Computed values

With r2SCAN+rVV10, we obtain for a film of monoclinic Ni3Sn4(001) on trigonal Ni2In3(0001) a work of separation (WoS) of 1.79 J/m2, a shortest interatomic distance across the interface of 2.42 Å and a work function of the film minus that of the substrate of 0.07 eV.
Calculations on AlSrGe [P63/mmc] with r2SCAN yield a Sr 4d PDOS at EF (states/eV/Sr atom) of 0.65, an Al 3p PDOS at EF (states/eV/Al atom) of 0.32, a Ge 4s PDOS at EF (states/eV/Ge atom) of 0.021 and a Ge 4p PDOS at EF (states/eV/Ge atom) of 0.20.
With HSEsol, we obtain for the point defect Cu_Al^{0} in Al2CuCr [P4/mmm] (32-atom cell) a DOS near EF (about ±0.4 eV) of 0.325 states/eV per atom, a degree of spin polarisation around EF of 10.46 %, a M_tot per cell of 25.78 μB and a largest on-site spin moment of 3.345 μB.
Calculations on PuBaLiTe3 [Cmcm] with r2SCAN+rVV10 yield a cell volume per atom of 33.1 Å³ per atom.
Calculations on ZnNi2Y2 [Immm] with r2SCAN yield a modulus of rigidity of 34.4 GPa, an E of 92.0 GPa, a transverse contraction ratio of 0.34, a volumetric mass density of 6.55 g cm⁻³, a bulk modulus of 93.1 GPa and a universal anisotropy index A^U of 0.50.
Calculations on the point defect V_Mn^{0} in MnFrF3 [Pm-3m] (30-atom cell, from the pure elements) with r2SCAN yield a formation energy E_f of 2.84 eV.
With r2SCAN, we obtain for Sn2IrCoTa2 [Pm] a shortest Ta–Co distance of 2.53 Å, a shortest Co–Sn distance of 2.54 Å and a shortest Ta–Ir distance of 2.63 Å.
Calculations on SnGa3Au4Sr2 [P-4m2] with r2SCAN yield an electric field gradient (EFG) Vzz at strontium nuclei of 1.65 ×10²¹ V/m², a Sr quadrupolar asymmetry parameter ηQ of 0.31, an abs(CQ) for Sr of 12.2 MHz, a maximum strontium nuclear quadrupole resonance (NQR) frequency of 2.01 MHz, an electric field gradient (EFG) Vzz at tin nuclei of -11.6 ×10²¹ V/m² and a Sn quadrupolar asymmetry parameter ηQ of 0.00.
With r2SCAN, we obtain for Rb2PtI6O18 [R-3] (at 300 K) a median phonon MFP for thermal transport of 16 nm, a median phonon group velocity (heat-carrying modes) of 1.8 km s⁻¹ and a median phonon lifetime (heat-carrying modes) of 8.0 ps.
Calculations on the point defect V_Zn^{0} in ZnAg2La5 [I4/mcm] (32-atom cell) with PBEsol yield a DOS near EF (about ±0.4 eV) of 1.169 states/eV per atom.
Calculations on GaIn2Pd2Ba [P4/mmm] with r2SCAN yield a 450 nm reflectance of 52 %, a 550 nm reflectance of 60 %, a 633 nm reflectance of 59 % and a 650 nm reflectance of 58 %.
With r2SCAN, we obtain for Fe as a dilute alloying solute in FeW15B16 [C2] an impurity solution enthalpy of 0.00 eV, a dopant ΔH_sol at saturation of 0.44 eV, a volume change per dopant atom of -2.8 Å^3 and a solute-vacancy binding energy of -0.20 eV.
Calculations on ZnGa6Al12 [R-3] with r2SCAN yield an average Bader volume of Zn of 17.9 Å^3, an average Bader volume of Ga of 20.6 Å^3 and an average Bader volume of Al of 15.7 Å^3.
With HSE06, we obtain for C8H11ClCoN3O5P [C2/m] a theoretical smallest direct gap of 3.69 eV.
With r2SCAN, we obtain for Cu4SnP10 [R3m] a volumetric mass density of 4.18 g cm⁻³, a formation energy with respect to competing phases of -25 meV per atom and a cohesive energy of 3.70 eV per atom.
Calculations on RuY3B7 [Cmcm] with r2SCAN yield an Y 4d PDOS at EF (states/eV/Y atom) of 0.47, a Ru 4d PDOS at EF (states/eV/Ru atom) of 0.41 and a B 2p PDOS at EF (states/eV/B atom) of 0.062.
With r2SCAN, we obtain for ZrCoSi2 [Immm] an ε2^inter(3 eV) of 19 and an ε2^inter(5 eV) of 13.
With r2SCAN, we obtain for the (001) surface of Al2Zn2Sm [I4/mmm] (Sm termination above Zn) a WF of 2.77 eV.
Calculations on a neutral O vacancy in ZnCo3Fe8O16 [Cm] with r2SCAN+U yield a change in total cell magnetization due to one vacancy of 0.00 μB.
With rVV10, we obtain for SnMo2WSe8 [P3m1] a volumetric mass density of 6.893 g cm⁻³, an average nearest-neighbor distance ⟨dNN⟩ of 2.646 Å, a lattice parameter a of 3.418 Å, a cell length c of 26.82 Å and a mean Sn-site bond distance (CN = 6) of 2.831 Å.
Calculations on MnMg4S5 [C2/m] with r2SCAN yield an elastic constant C46 of 2.0 GPa.
With r2SCAN+D4, we obtain for ordered Cd0.25Zn0.75Se [P-43m] (remark: doubtful: it includes the strain energy of another functional's geometry) a formation energy of -0.80 eV per atom.
With r2SCAN+rVV10, we obtain for CaTl2Br4 [Pbam] a shortest Ca–Br distance of 2.85 Å and a shortest Tl–Br distance of 3.25 Å.
Calculations on hexagonal WSe2(0001) on rhombohedral AgScO2(0001) with r2SCAN+rVV10 with HSE06 band edges yield a valence band lineup (film measured from the substrate) of -0.321 eV and a conduction band lineup (film measured from the substrate) of -2.43 eV.
Calculations on Al3Au2Ca2 [C2/m] with r2SCAN yield a cell volume per atom of 20.9 Å³ per atom.
Calculations on PtNi3Mg3O8 [R-3m] with r2SCAN+U yield an average Bader volume of Mg of 4.5 Å^3, an average Bader volume of Ni of 8.8 Å^3, an average Bader volume of Pt of 11.7 Å^3 and an average Bader volume of O of 12.3 Å^3.
With r2SCAN, we obtain for ordered Cs1.5Na0.5HfO3 [Ima2] a modulus of rigidity of 18 GPa and an E of 47 GPa.
With r2SCAN+rVV10, we obtain for C26H46Si2 [P-1] a hole effective mass at 3° from the c axis of 3.3 m_e, a hole effective mass along a direction 24° from [1−10] of 22 m_e and a hole effective mass along a direction 19° from [110] of 47 m_e.
With r2SCAN, we obtain for a randomly mixed alloy of Lu2Ru0.75Sn1.25O7 [Fd-3m] a heat of mixing of 7.7 meV per atom, a mixing enthalpy interaction parameter of 0.181 eV per shared site, a volumetric mass density of 8.57 g cm⁻³ and a departure of the cell volume from Vegard's law (positive if larger) of 0.0 %.
Calculations on MoCrSe4 [P-6m2] with r2SCAN+rVV10 (remark: metallic, and in good metals electrons carry most of the heat) yield a bulk/shear modulus ratio of 1.60, a P-wave velocity VP of 3.59 km s⁻¹, a transverse speed of sound of 2.10 km s⁻¹, an average acoustic velocity of 2.33 km s⁻¹, a θD of 253 K and a minimum lattice thermal conductivity of 0.58 W/m·K.
With r2SCAN, we obtain for V2NiS5 [Cmcm] an average V spin magnetic moment within the atomic sphere of 0.22 μB.
With r2SCAN, we obtain for ordered CaAg2Ga1.5Al0.5 [P-4m2] an optical dielectric constant (real part, 633 nm) of -17 and a dielectric loss factor ε″ at 633 nm wavelength of 13.